Simulation summary

AlN, (N_{i} + Si_{Al}) complex | HSE06 | metastable (−1/0) level relative to the valence band maximum 5.41 eV | metastable (−1/0) level's depth below the conduction band minimum 0.19 eV
hexagonal La2O3, (Sr_{La} + Sr_{La}) complex | r2SCAN | metastable (−2/−1) level relative to the valence band maximum 0.11 eV